First-principles data

1. monoclinic Ba₂CaSnSe₂S₂ (#10): WC (remark: doubtful: it includes the strain energy of another functional's geometry) alloy formation enthalpy from the P2/m parent compounds Ba₂CaSnSe₄ and Ba₂CaSnS₄ 16.61 meV per atom